Calculated properties

compound & space group & method & result \\
\hline
CdZnSe2 & I-42d & DFT (PBEsol) & volume of the unit cell 400.7 Å³; number of formula units Z 4; volume per atom 25.04 Å³ \\
Sr4V2O21Se6 & Fdd2 & HSEsol & volume of the unit cell 3876 Å³; number of atoms in the cell 264 \\
Sr2SBr2 & R-3m & r2SCAN+D3(BJ) & volume of the conventional unit cell (hexagonal axes, 15 atoms) 488.2 Å³ \\
AlTa3C & Cmcm & r2SCAN meta-GGA & unit cell volume 295.4 Å³; number of atoms in the cell 20 \\
Nb6CuAsP & P-6 & HSE06 hybrid DFT & unit cell volume 146.8 Å³; number of atoms in the cell 9 \\
PtFr2H4 & I4/mmm & HSE06 hybrid DFT & cell volume (Z = 2) 362.5 Å³; volume per atom 25.89 Å³ \\
Ga2ScZr6O3 & C2/m & r2SCAN meta-GGA & cell volume V 400.9 Å³; number of atoms in the cell 24 \\
CuCa & Cmcm & BEEF-vdW & cell volume 197.3 Å³; number of atoms in the cell 8; volume per atom 24.66 Å³ \\